Simulation summary

r²SCAN+U predicts that FeAl4O7 (Cmcm) has an electron effective mass of 0.46 m_e.

In the lab, RbCoF3 (Pm-3m) shows a density of 4.757 g/cm³ (perovskite (cubic), 295 K, X-ray). r²SCAN+U gives cubic perovskite RbCoF3 an energy above hull of 0.0 meV/atom and a density of 4.77 g/cm³.

DFT (r2SCAN) gives the K3Nb3O6(BO3)2(10-10) surface (P-62m, hexagonal) (terminated by a half layer of O over K, from the bulk band edges) a surface electron affinity of 4.65 eV.

DFT (r2SCAN) gives SrCaPd2Zn (Imm2, orthorhombic) a resistivity times mean free path along worst axis of 20.5 ×10⁻¹⁶ Ω m².

r²SCAN+rVV10 predicts that PtMn3B2 (Fmm2, orthorhombic) has a magnetic moment of 1.59 μB/atom.

DFT (r2SCAN) gives Cr2B (I4/mcm) a unscreened plasma energy of free electrons of 4.28 eV, a least unscreened plasma energy over polarisations of 3.57 eV, a lowest plasmon of 9.04 eV, a plasmonic quality −ε1/ε2 at 633 nm of 0.10, a sunlight absorbed by an opaque piece of 39 % and a daylight through a 10 nm film of 16 %.

PBEsol+SOC predicts that a neutral Co vacancy in Ba2UCoS6 (Fm-3m, cubic) (40-atom cell) has a density of states within about 0.4 eV of the Fermi level of 0.700 states/eV per atom, a net spin moment of the cell of 0.760 μB, a largest spin moment on one atom of 0.529 μB and a largest orbital moment on one atom, in size of 0.582 μB.

DFT (r2SCAN) predicts that a neutral Zn vacancy (site 2 of 3) in ZrPt6Zn5 (C2/m) (36-atom cell) has a mean outward shift of the defect site's first shell of neighbours of -0.028 Å and a largest shift of a host atom of 0.170 Å.

r²SCAN+U predicts that MgCoMnF6 (P-31c, trigonal) has a mean Bader charge (Mg) of 1.79 e, a mean Bader charge (Co) of 1.54 e, a mean Bader charge (Mn) of 1.68 e and a mean Bader charge (F) of -0.83 e.

DFT (r2SCAN) predicts that SrSi6N8 (Imm2) (at 300 K) has a frequency below which heat is carried in 100 nm grains (50%) of 257 cm-1 and a frequency below which heat is carried in 100 nm grains (90%) of 454 cm-1.

DFT (r2SCAN) predicts that D023 Pd3In (+1% biaxial strain in the (001) plane) has an energy relative to the unstrained cell of 1.071 meV/atom and a mean in-plane stress, positive in tension of 1.065 GPa.

r²SCAN+U+rVV10 and HSE06 predicts that Mn3In2F8 (C2/m, monoclinic) has a highest polar longitudinal frequency of 441 cm-1.

r²SCAN+rVV10 with HSE06 band edges predicts that CaO2 (001) [I4/mmm] grown on MgSe2 (100) [Pa-3] has a valence offset (film less substrate) of -0.47 eV and a conduction offset (film less substrate) of 1.97 eV.

DFT (r2SCAN) gives Y3AgAu2Zn2In (Amm2, orthorhombic) a wavelength (dip in reflectance) of 420 nm and a reflectance (dip in reflectance) of 46 %.

DFT (r2SCAN) predicts that TiAs2O7 (C2/c, monoclinic) (at 600 K) has a lattice thermal conductivity within one 100 nm grain (a) of 3.0 W/(m K), a lattice thermal conductivity within one 100 nm grain (b) of 2.5 W/(m K) and a lattice thermal conductivity within one 100 nm grain (c) of 3.1 W/(m K).

DFT (r2SCAN) predicts that TaNi9Al2 (P4/mmm) has a net spin moment (with spin-orbit coupling) of 0.77 μB per formula unit.

DFT-PBEsol predicts that Fe substituting for Ni in Hf3NiSi3 (C2/m) (1 in 6) has a substitution energy of 0.47 eV.

r²SCAN+U predicts that LiTl3Cr2Cl9 (P-3m1, trigonal) has an energy above hull of 26 meV/atom, a density of 4.82 g/cm³ and a formation energy with spin-orbit coupling of -1.356 eV/atom.

DFT (r2SCAN) gives LuBiO4 (C2/c, monoclinic) a highest phonon frequency of 663 cm-1, a mean phonon frequency of 321 cm-1, a Debye temperature of the mean phonon frequency of 616 K, a widest phonon gap of 0 cm-1, a zero point energy of 59.7 meV/atom and an isochoric specific heat at 298 K of 0.266 J/(g K).

DFT (r2SCAN) gives Cu6IrO8Br (Fm-3m) a calculated band gap of 0.43 eV.

r²SCAN+U+rVV10 shifted to the HSE06 gap gives K6VBr8 (Fm-3m) an onset of direct absorption at 10 per μm of 5.96 eV, a direct absorption at 589 nm of 0.00 per μm and an efficiency of an ideal solar cell 0.5 μm thick by direct absorption of 0.0 %.

DFT (r2SCAN) predicts that Sc2InO (Cmcm) has a states at the Fermi level of 0.41 per eV per atom.

r²SCAN+rVV10 gives ordered Ta2Se0.5S0.5 (P4mm, tetragonal) a formation energy of -0.61 eV/atom.

DFT (r2SCAN) predicts that FeHC5O4 (C2/m) has a reflectance (450 nm) of 13 %, a reflectance (550 nm) of 13 %, a reflectance (633 nm) of 11 % and a reflectance (650 nm) of 11 %.

DFT (r2SCAN) gives Ni4Ga3Si (Im-3m, cubic) a bulk modulus of 188 GPa.

r²SCAN+rVV10 gives SrS (100) [Fm-3m] covered by Ba3W2O9 (11-20) [R-3c] a work of separation of 0.52 J/m², a shortest distance across of 2.55 Å and an interface dipole of -1.10 eV.

DFT (r2SCAN) gives ordered CdS0.5Te0.5 (R3m, rhombohedral) (R3m order with 25% unlike pairs) a volume of 30.1 Å³/atom.

r²SCAN+rVV10 predicts that C19H11NO2RuS (P-1, triclinic) has a field gradient Vzz (N) of -4.27 ×10²¹ V/m², a field gradient's asymmetry (N) of 0.14, a quadrupole coupling size (N) of 2.11 MHz, a highest NQR line (N) of 1.66 MHz, a field gradient Vzz (Ru) of -17.8 ×10²¹ V/m² and a field gradient's asymmetry (Ru) of 0.07.

r²SCAN+rVV10 gives WMo2Te2Se4 (P3m1, trigonal) (remark: without LO-TO splitting) a highest zone-center phonon of 347 cm-1.

Boltzmann equation in PET-MAD, on a structure that the potential relaxed and DFT didn't gives LaGaTiO5 (Pbam, orthorhombic) (temperature: 300) a mean lattice thermal conductivity at 300 K by the Boltzmann equation in a learned potential of 5.94 W/(m K), a lattice thermal conductivity in its best direction at 300 K by the Boltzmann equation in a learned potential of 6.22 W/(m K), a lattice thermal conductivity in its worst direction at 300 K by the Boltzmann equation in a learned potential of 5.61 W/(m K), a ratio of the best direction's lattice thermal conductivity to the worst's at 300 K by the Boltzmann equation in a learned potential of 1.11, a mean lattice thermal conductivity with one isotope of each element at 300 K by the Boltzmann equation in a learned potential of 5.95 W/(m K) and a mean width of the phonons, as a share of their frequency, at 300 K by the Boltzmann equation in a learned potential of 2.03 %.

r²SCAN+rVV10 predicts that BaAl2Te2Se2 (Cccm, orthorhombic) (at 300 K) has a median free path (heat carriers) of 18 nm, a median speed (heat carriers) of 1.6 km/s and a median lifetime (heat carriers) of 10 ps.

r²SCAN+rVV10 gives Mn2Zr3Se8 (C2/m, monoclinic) a shear modulus of 24.8 GPa, a Young's modulus of 62.5 GPa, a Poisson ratio of 0.26, a density of 5.34 g/cm³, a hydrostatic bulk modulus of 43.1 GPa and a universal anisotropy index of 0.19.